Simulation summary

trigonal In4N2PSb (P3m1, No. 156), (0001)-plane biaxial strain: -2% / r2SCAN meta-GGA / mean in-plane stress σ∥ (positive = tensile) -2.412 GPa
monoclinic Al4In2PSb5 (Cm, No. 8), (001)-plane biaxial strain: -3.6% / GGA-PBEsol / mean in-plane stress σ∥ (positive = tensile) -4.448 GPa